Computed values

r2SCAN predicts that LuGa$_2$ (Imma) has a mean Bader basin volume (Lu) of 15.9 Å³ and a mean Bader basin volume (Ga) of 20.4 Å³.